{"compound": "La5ScAg6", "space_group": "Immm", "method": "DFT-r2SCAN", "hull distance [meV atom⁻¹]": 28, "cohesive energy (E_coh) [eV atom⁻¹]": 3.65, "density of states at the Fermi energy [per eV per atom]": 0.83, "band value of the electronic specific heat coefficient [mJ/(mol K²)]": 23.4, "crystallographic density D_x [g/cc]": 7.31}
{"compound": "Ti2Cu2Al", "space_group": "P42/mnm", "method": "DFT-r2SCAN", "hull distance [meV atom⁻¹]": 31, "cohesive energy (E_coh) [eV atom⁻¹]": 4.42, "density of states at the Fermi energy [per eV per atom]": 0.31, "band value of the electronic specific heat coefficient [mJ/(mol K²)]": 3.70, "crystallographic density D_x [g/cc]": 5.72}